Simulation summary

crystal & symmetry & functional & electron effective mass [m_e] \\
\hline
AuGaS₂ & I4̄2m & TASK & 0.88 \\